DFT results

Task: estimate the DFT-r2SCAN result for Ca3Al2As4 (C2/c).
Answer: average phonon frequency of the Ca atoms 159 cm-1, average phonon frequency of the Al atoms 288 cm-1 and average phonon frequency of the As atoms 151 cm-1

Q: What does DFT-r2SCAN give for SrZn(CO$_3$)$_2$ (R-3)?
A: The shear modulus is 32.5 GPa, the Young's modulus (Y) is 87.5 GPa, the Poisson's ratio is 0.35, the calculated density is 3.92 g cm⁻³, the hydrostatic bulk modulus is 89.8 GPa and the A$_U$ is 2.3.